Within HSE06, tetragonal Al5 Ru2 Ta1 in I4/mmm (pressurized to 6 GPa) is found to have a theoretical energy gap of 0.00 eV.
RbKPdBr4 in Pmmm was studied in PBEsol, where its theoretical energy gap equals 1.26 eV.
orthorhombic Au1 Si2 in Pbca was studied in HSE06, where its theoretical energy gap equals 0.00 eV.
Within HSE06, Li5TcN4 in Pmmn is found to have a theoretical energy gap of 3.34 eV.